DFT results

compound, space group, method, result
SnTa4As5, "Cm, #8", r²SCAN+rVV10, volume of the conventional unit cell 2928 Å³; number of formula units Z 16; volume per atom 18.30 Å³
SrAg2SnO4, P2/c, DFT (r2SCAN), volume of the conventional unit cell 262.9 Å³; number of formula units Z 2
SnCu3CdSiO8, "R3m, #160", PET-OMat-S (machine-learned potential), "volume of the conventional unit cell (hexagonal axes, 42 atoms) 489.9 Å³; volume per atom 11.66 Å³"
In3Al2P3Sb2, Imm2, DFT (PBEsol), volume of the conventional unit cell 532.5 Å³; number of formula units Z 2
BaMg, P4/mmm, PET-OMat-S (machine-learned potential), volume of the conventional unit cell 83.82 Å³; number of atoms in the cell 2; volume per atom 41.91 Å³
AlPtHf, "P6_3/mmc, #194", hybrid DFT (HSE06), volume of the conventional unit cell 103.5 Å³; number of atoms in the cell 6; volume per atom 17.26 Å³
BSeS, "P-1, #2", vdW-DF2, volume of the conventional unit cell 151.1 Å³; number of atoms in the cell 6
CdZn3S4, R3m, MACE-MPA-0 (machine-learned potential), volume of the conventional unit cell (hexagonal axes) 518.5 Å³; number of formula units Z 3
Ba2Li6In, P-3m1, DFT (LDA), volume of the conventional unit cell (Z = 1) 236.4 Å³
SnGeSiN4, "Pm, #6", DFT (PBEsol), volume of the conventional unit cell (Z = 2) 180.9 Å³; volume per atom 12.92 Å³
Rh6Sc2B, "Fm-3m, #225", vdW-DF3-opt1, volume of the conventional unit cell (36 atoms) 501.3 Å³; volume per atom 13.93 Å³
MoPN3, "Amm2, #38", MACE-MPA-0 (machine-learned potential), volume of the conventional unit cell 140.8 Å³; number of atoms in the cell 10; volume per atom 14.08 Å³
IrFe3, "P4/mmm, #123", DFT (LDA), volume of the conventional unit cell 47.14 Å³; number of formula units Z 1; volume per atom 11.78 Å³
AgF2, Cmce, DFT (r2SCAN), volume of the conventional unit cell (Z = 4) 167.4 Å³
TaNb2Te5, P63/mmc, r²SCAN+rVV10, volume of the conventional unit cell (Z = 2) 413.8 Å³
In5AlSc2, "I4/mmm, #139", DFT (PBEsol), volume of the conventional unit cell 338.9 Å³; number of formula units Z 2